Simulation summary

palmierite-type Ba3Nb2O8 by DFT (PBEsol) => energy of formation -3.01 eV per atom
AuSn2Sb (R-3m), (11-20) surface, 6.3 Å film by DFT (PBEsol) => work function 4.32 eV